With r²SCAN+rVV10, we obtain for BaLaAgTe2S (space group Cmcm) (at 600 K) a median mean free path of heat-carrying phonons of 14 nm, a median group speed of heat-conducting phonon modes of 1.8 km s⁻¹ and a median relaxation time τ of the heat carriers of 7.5 ps.

Calculations on Cr2VS4 (space group C2/m) (at a temperature of 300 K) with r2SCAN yield a median mean free path of heat-carrying phonons of 66 nm, a median group speed of heat-conducting phonon modes of 3.5 km s⁻¹ and a median relaxation time τ of the heat carriers of 18 ps.

With r2SCAN, we obtain for BaInIO6 (space group P312) (at a temperature of 300 K) a median mean free path of heat-carrying phonons of 26 nm, a median group speed of heat-conducting phonon modes of 2.2 km s⁻¹ and a median relaxation time τ of the heat carriers of 12 ps.

With r2SCAN, we obtain for ZnBe2S3 (space group Fdd2) (at a temperature of 600 K) a median mean free path of heat-carrying phonons of 120 nm, a median group speed of heat-conducting phonon modes of 3.7 km s⁻¹ and a median relaxation time τ of the heat carriers of 26 ps.

Calculations on γ-lithium tetrathiophosphate (at a temperature of 300 K) with r2SCAN yield a median mean free path of heat-carrying phonons of 52 nm, a median group speed of heat-conducting phonon modes of 2.5 km s⁻¹ and a median relaxation time τ of the heat carriers of 18 ps.

Calculations on Na6WO6 (space group R-3) (at 300 K) with r2SCAN yield a median mean free path of heat-carrying phonons of 18 nm, a median group speed of heat-conducting phonon modes of 3.0 km s⁻¹ and a median relaxation time τ of the heat carriers of 5.7 ps.

Calculations on W5Ge3 (space group I4/mcm) (at 600 K) with r2SCAN yield a median mean free path of heat-carrying phonons of 9.6 nm, a median group speed of heat-conducting phonon modes of 2.3 km s⁻¹ and a median relaxation time τ of the heat carriers of 4.8 ps.

Calculations on Pr3Au3Bi4 (space group I-43d) (at a temperature of 300 K) with r²SCAN+rVV10 yield a median mean free path of heat-carrying phonons of 56 nm, a median group speed of heat-conducting phonon modes of 1.7 km s⁻¹ and a median relaxation time τ of the heat carriers of 30 ps.

Calculations on SrBiFeTiO6 (space group R3) (at a temperature of 300 K) with r²SCAN+U yield a median mean free path of heat-carrying phonons of 46 nm, a median group speed of heat-conducting phonon modes of 3.0 km s⁻¹ and a median relaxation time τ of the heat carriers of 9.9 ps.

With r²SCAN+U, we obtain for MnAlF5 (space group C2/c) (at a temperature of 300 K) a median mean free path of heat-carrying phonons of 1.8 nm, a median group speed of heat-conducting phonon modes of 2.8 km s⁻¹ and a median relaxation time τ of the heat carriers of 0.68 ps.

Calculations on Bi6WO12 (space group R-3) (at a temperature of 300 K) with r²SCAN+rVV10 yield a median mean free path of heat-carrying phonons of 16 nm, a median group speed of heat-conducting phonon modes of 2.1 km s⁻¹ and a median relaxation time τ of the heat carriers of 7.6 ps.

With r2SCAN, we obtain for KNaNdTaO5 (space group P4/nmm) (at a temperature of 300 K) a median mean free path of heat-carrying phonons of 26 nm, a median group speed of heat-conducting phonon modes of 2.3 km s⁻¹ and a median relaxation time τ of the heat carriers of 10 ps.

Calculations on Sr3PbNiO6 (space group R-3c) (at a temperature of 300 K) with r²SCAN+U yield a median mean free path of heat-carrying phonons of 35 nm, a median group speed of heat-conducting phonon modes of 2.8 km s⁻¹ and a median relaxation time τ of the heat carriers of 10 ps.

With r2SCAN, we obtain for alpha-iron tetraphosphide (space group P21/c) (at a temperature of 300 K) a median mean free path of heat-carrying phonons of 100 nm, a median group speed of heat-conducting phonon modes of 4.6 km s⁻¹ and a median relaxation time τ of the heat carriers of 21 ps.

Calculations on SnGeSe2 (space group Pmc21) (at 600 K) with r²SCAN+rVV10 yield a median mean free path of heat-carrying phonons of 6.5 nm, a median group speed of heat-conducting phonon modes of 1.5 km s⁻¹ and a median relaxation time τ of the heat carriers of 4.2 ps.

Calculations on Sr2TiO(PO4)2 (space group Cc) (at 600 K) with r2SCAN yield a median mean free path of heat-carrying phonons of 1.7 nm, a median group speed of heat-conducting phonon modes of 3.1 km s⁻¹ and a median relaxation time τ of the heat carriers of 0.82 ps.

Calculations on MnPtAsO6 (space group C2/c) (at a temperature of 600 K) with r²SCAN+U yield a median mean free path of heat-carrying phonons of 20 nm, a median group speed of heat-conducting phonon modes of 3.2 km s⁻¹ and a median relaxation time τ of the heat carriers of 5.9 ps.

With r2SCAN, we obtain for delta-Pd2Al3 (at a temperature of 300 K) a median mean free path of heat-carrying phonons of 77 nm, a median group speed of heat-conducting phonon modes of 3.3 km s⁻¹ and a median relaxation time τ of the heat carriers of 21 ps.

Calculations on LaGeS3 (space group P21/c) (at a temperature of 300 K) with r2SCAN yield a median mean free path of heat-carrying phonons of 28 nm, a median group speed of heat-conducting phonon modes of 2.3 km s⁻¹ and a median relaxation time τ of the heat carriers of 10 ps.

Calculations on Mg3TeO6 (space group R3) (at 300 K) with r2SCAN yield a median mean free path of heat-carrying phonons of 51 nm, a median group speed of heat-conducting phonon modes of 4.1 km s⁻¹ and a median relaxation time τ of the heat carriers of 12 ps.

Calculations on orthorhombic Gd2TiO5 (at a temperature of 600 K) with r2SCAN yield a median mean free path of heat-carrying phonons of 33 nm, a median group speed of heat-conducting phonon modes of 2.9 km s⁻¹ and a median relaxation time τ of the heat carriers of 9.9 ps.

With r2SCAN, we obtain for LaEr3S6 (space group P21/m) (at a temperature of 600 K) a median mean free path of heat-carrying phonons of 19 nm, a median group speed of heat-conducting phonon modes of 2.2 km s⁻¹ and a median relaxation time τ of the heat carriers of 8.7 ps.

Calculations on MgSi23 (space group Pm-3n) (at a temperature of 600 K) with r2SCAN yield a median mean free path of heat-carrying phonons of 40 nm, a median group speed of heat-conducting phonon modes of 4.2 km s⁻¹ and a median relaxation time τ of the heat carriers of 10 ps.

With r2SCAN, we obtain for ZnSnAsP (space group I212121) (at 600 K) a median mean free path of heat-carrying phonons of 290 nm, a median group speed of heat-conducting phonon modes of 2.6 km s⁻¹ and a median relaxation time τ of the heat carriers of 110 ps.

Calculations on tantalum(IV) oxide (space group Pbca) (at a temperature of 600 K) with r2SCAN yield a median mean free path of heat-carrying phonons of 23 nm, a median group speed of heat-conducting phonon modes of 2.7 km s⁻¹ and a median relaxation time τ of the heat carriers of 7.3 ps.

With r²SCAN+rVV10, we obtain for Cs2AgVS4 (space group Fddd) (at 300 K) a median mean free path of heat-carrying phonons of 4.7 nm, a median group speed of heat-conducting phonon modes of 1.4 km s⁻¹ and a median relaxation time τ of the heat carriers of 3.8 ps.

Calculations on Ni5Ge3 (space group C2/c) (at a temperature of 300 K) with r2SCAN yield a median mean free path of heat-carrying phonons of 3.5 nm, a median group speed of heat-conducting phonon modes of 2.2 km s⁻¹ and a median relaxation time τ of the heat carriers of 1.6 ps.

With r²SCAN+rVV10, we obtain for AgInSiSe4 (space group I-4) (at a temperature of 300 K) a median mean free path of heat-carrying phonons of 72 nm, a median group speed of heat-conducting phonon modes of 1.8 km s⁻¹ and a median relaxation time τ of the heat carriers of 38 ps.

With r2SCAN, we obtain for double perovskite Ba2LuRuO6 (at a temperature of 600 K) a median mean free path of heat-carrying phonons of 12 nm, a median group speed of heat-conducting phonon modes of 2.8 km s⁻¹ and a median relaxation time τ of the heat carriers of 5.4 ps.

Calculations on KNd2CuS4 (space group Cmcm) (at a temperature of 600 K) with r2SCAN yield a median mean free path of heat-carrying phonons of 13 nm, a median group speed of heat-conducting phonon modes of 2.2 km s⁻¹ and a median relaxation time τ of the heat carriers of 5.4 ps.

With r2SCAN, we obtain for FeAsP (space group Pmn21) (at a temperature of 300 K) a median mean free path of heat-carrying phonons of 63 nm, a median group speed of heat-conducting phonon modes of 3.5 km s⁻¹ and a median relaxation time τ of the heat carriers of 18 ps.

With r²SCAN+U, we obtain for GaCrF6 (space group R-3) (at 600 K) a median mean free path of heat-carrying phonons of 13 nm, a median group speed of heat-conducting phonon modes of 3.4 km s⁻¹ and a median relaxation time τ of the heat carriers of 3.5 ps.